First-principles data

We ran r2SCAN meta-GGA on BaMnAsH (P4/nmm) and found that its volume of the unit cell (8 atoms) is 174.1 Å³ and its volume per atom is 21.76 Å³.

We ran r2SCAN+U on O3ScTi (No. 9) and found that its unit-cell volume is 224.6 Å³, its number of formula units Z is 4 and its volume per atom is 11.23 Å³.

We ran PET-MAD-S 1.6 (machine-learned potential) on Mg3Os6TaTi2 (No. 65) and found that its volume of the unit cell (24 atoms) is 362.9 Å³.

When Al4AsSb3 (P-4m2) is calculated with TPSS, the unit cell volume is 225.1 Å³ and the number of formula units Z is 1.

We ran r2SCAN+rVV10 on Ba3La3MgSe8 (No. 166) and found that its unit cell volume (hexagonal axes) is 1467 Å³ and its number of formula units Z is 3.

We ran DFT (PBE) on FeMn2Si (No. 225) (remark: not the ground state) and found that its unit cell volume (Z = 4) is 175.4 Å³.

We ran DFT (PBEsol) on In2N4ScY (No. 12) and found that its unit-cell volume is 202.3 Å³, its number of atoms in the cell is 16 and its volume per atom is 12.65 Å³.

We ran HSE06+D3 on AtBr (Pnma) and found that its volume of the conventional unit cell is 285.5 Å³, its number of formula units Z is 4 and its volume per atom is 35.69 Å³.

We ran r2SCAN meta-GGA on CuHg5 (No. 123) and found that its unit cell volume (6 atoms) is 134.8 Å³.

We ran r2SCAN+rVV10 on AlCuMo (No. 69) and found that its conventional cell volume is 336.9 Å³, its number of formula units Z is 8 and its volume per atom is 14.04 Å³.

When Ga2NP (No. 115) is calculated with r2SCAN meta-GGA, the unit cell volume (4 atoms) is 61.92 Å³.

We ran r2SCAN meta-GGA on LaMn2P2 (No. 139) and found that its volume of the unit cell (Z = 2) is 185.4 Å³.

We ran PET-MAD-S 1.6 (machine-learned potential) on AgBaIn6 (No. 123) and found that its unit cell volume is 220.7 Å³ and its number of atoms in the cell is 8.

We ran r2SCAN+rVV10 on SbSe (No. 44) and found that its cell volume is 235.0 Å³, its number of formula units Z is 4 and its volume per atom is 29.38 Å³.

When Cs4I3PSn (No. 187) is calculated with SevenNet-l3i5+D3(BJ) (machine-learned potential), the volume of the unit cell (9 atoms) is 488.4 Å³ and the volume per atom is 54.27 Å³.

We ran r2SCAN meta-GGA on rhombohedral K2O3Sn2 and found that its volume of the unit cell (hexagonal axes, Z = 3) is 446.9 Å³.

When Co4O7Sb2 (No. 156) is calculated with r2SCAN+U, the conventional cell volume is 194.6 Å³ and the number of formula units Z is 1.

When N4NbZr3 (No. 47) is calculated with SOGGA11, the volume of the unit cell is 91.62 Å³ and the number of formula units Z is 1.

When ScVW (Imma) is calculated with DFT (PBE), the cell volume V is 212.6 Å³, the number of formula units Z is 4 and the volume per atom is 17.71 Å³.

We ran r2SCAN meta-GGA on GaH4Sr4Zn3 (No. 6) and found that its cell volume V is 264.6 Å³, its number of atoms in the cell is 12 and its volume per atom is 22.05 Å³.

When Nb3Se8Ta (No. 166) is calculated with r2SCAN+rVV10, the unit cell volume (hexagonal axes) is 812.9 Å³ and the number of formula units Z is 3.

When strontium titanate (No. 160) is calculated with MACE-MPA-0 (machine-learned potential), the volume of the conventional unit cell (hexagonal axes) is 185.6 Å³, the number of formula units Z is 3 and the volume per atom is 12.37 Å³.

We ran B3LYP on uranium diarsenide (No. 129) and found that its volume of the unit cell is 142.6 Å³ and its number of atoms in the cell is 6.

We ran r2SCAN meta-GGA on CaLa2O6Pb (No. 148) and found that its cell volume V (hexagonal axes) is 465.4 Å³ and its number of atoms in the cell is 30.